Calculated properties

Q: What does r²SCAN+rVV10 give for K3MnNp2Te6 (C2/m, No. 12)?
A: The magnetisation is 0.34 T and the spin polarisation at Fermi level is 100 %.

Q: What does HSE06+D3 give for Se2TlY (P-3m1, No. 164)?
A: The net moment is 0.00 μB per atom.

Task: estimate the r2SCAN result for Sn3Y5 (P6_3/mcm, No. 193).
Answer: field gradient Vzz (Sn) 11.2 ×10²¹ V/m² and field gradient's asymmetry (Sn) 0.03

Q: What does PBEsol+DMFT at 600 K, paramagnetic give for Ca4O6Ru (R-3c, No. 167)?
A: The largest instantaneous local moment along one axis by DMFT is 2.04 μB, the paramagnet's largest lasting local moment along one axis by DMFT is 1.67 μB and the paramagnet's gap by DMFT is 0.5 eV.